r²SCAN run on LuV electrode on a-ZrO2 (remark: a learned potential made the glass; this method failed a lab check: effective work function on HfO₂) finished: WF_eff = 3.59 eV
r²SCAN run on orthorhombic CaIrSn (No. 62) finished: N(E_F) with SOC = 0.55 per eV per atom
r2SCAN+rVV10 run on Pnma Ru4Si3(001) on P63/mmc Hf(10-10) finished: W_sep = 4.41 J/m2, shortest nearest-neighbor distance across the interface = 2.63 Å, junction contact potential = 0.69 eV
the study of a defect (r2SCAN, against HSE06's band edges, with one trapped carrier's self-interaction removed) run on ZnBe3Se4 (P-43m), Si on Se's site finished: defect formation enthalpy at mid-gap E_F under the growth conditions most favourable to the defect = 2.78 eV
r2SCAN+U run on rhombohedral Cs2CuF12Ni3 (No. 166) finished: F 2p electron count per atom (filled states) = 5.7, occupied F 2p band centre relative to E_F = -3.18 eV
HSE06 + SOC run on monoclinic BiGeTe3 (No. 12), negative charge carriers (e⁻) finished: maximum S²σ/τ at 600 K for abs(S) ≥ 100 μV/K = 32 ×10¹⁰ W/(m K² s)
r²SCAN run on YIr2 on 6H-SiC(000-1) finished: interfacial energy σ = 1.26 J/m2
HSE run on monoclinic CeRb3Sc2Se6 (No. 12) finished: calculated bandgap = 2.5 eV